Computed values

Formula	Space group	Theory	μ_h from full matrix elements [cm²/Vs]
AlSe	P63/mmc	full matrix elements in PBEsol, on HSE06's bands	56
rock-salt BaPo	-	full matrix elements in PBEsol, on HSE06's bands	71